crystal & space group & functional & wavenumber of the most intense Raman band [cm^-1] & integrated intensity of the strongest Raman line as a percentage of the total & Raman scattering efficiency S of the strongest mode [×10⁻⁹ per cm per sr] & Raman scattering efficiency integrated over the whole spectrum [×10⁻⁹ per cm per sr] & directionally averaged high-frequency permittivity & experiment \\
\hline
6R-lead iodide & R-3m & r2SCAN+rVV10 and r2SCAN & 96 & 71 & 2100 & 3000 & 5.50 & PbI2 (2H, P-3m1): electronic permittivity = 6.1 (in the basal plane) \\
orthorhombic SrLaAgTe3 & Cmcm & r2SCAN+rVV10 and r2SCAN & 133 & 33 & 1100 & 3300 & 7.68 & - \\